First-principles data

BaSrNiSbO6 in No. 216 | r²SCAN | unit-cell volume: 498.7 Å³ | number of formula units Z: 4